When Mg2B (R-3m) is calculated with r²SCAN, the average net Bader charge per B atom is -1.09 e. We ran GFN1-xTB (tight binding) on Ga3AlBAs5 (R3m) and found that its mean atomic volume is 21.3 A^3/atom. We ran r²SCAN on NbCoNiPt (Pmmm) and found that its Fermi-level DOS including spin-orbit effects is 0.30 per eV per atom and its binding energy per atom relative to free atoms (SOC included) is 5.50 eV atom⁻¹. When Ba3U2PuO9 (Cm) is calculated with r²SCAN+U, the site-resolved magnetic moment (Pu) is 4.24 Bohr magnetons. We ran r²SCAN on TaMn2Pt (P4/mmm) and found that its magnetization is 0.98 T and its spin polarisation at the Fermi level is -70 %. We ran r²SCAN on LaRhPtGe2 (P4/nmm) and found that its stiffness matrix element C11 is 217 GPa, its stiffness matrix element C12 is 91.2 GPa, its stiffness matrix element C13 is 114 GPa, its stiffness matrix element C33 is 190 GPa, its stiffness matrix element C44 is 67.4 GPa and its stiffness matrix element C66 is 58.5 GPa. We ran r²SCAN on Na2ZnSnSeS3 (Cm) and found that its mean atomic volume is 25.6 A^3/atom. We ran the study of a defect in DD-RSH-CAM (with r²SCAN's lattice and size correction) on vanadium-site Ge in Mg3V2O8 (Cmce) and found that its donor level below the CBM (DD-RSH-CAM) is 5.14 eV, its DD-RSH-CAM acceptor transition level of the defect relative to the valence band maximum is 2.91 eV and its deepest defect level from the nearest band edge (DD-RSH-CAM) is 2.91 eV. We ran r²SCAN on La5In2Sb (I4/mcm) and found that its Bader volume averaged over La sites is 28.7 Å³, its Bader volume averaged over In sites is 38.0 Å³ and its Bader volume averaged over Sb sites is 42.9 Å³. We ran r²SCAN on YPt2Zn3 (Immm) and found that its density of states at the Fermi energy is 0.33 per eV per atom. When La2Rh3Zn (R-3m) is calculated with PBEsol, the mean atomic volume is 18.3 A^3/atom. We ran PBEsol+DMFT on the (110) surface plane of CoPt (P4/nmm) (7.6 Å thick film) and found that its maximum long-time d-shell magnetic moment in the paramagnetic phase is 1.675 Bohr magnetons, its maximum instantaneous local moment of a d shell is 1.936 Bohr magnetons and its quasiparticle mass enhancement is 4.246.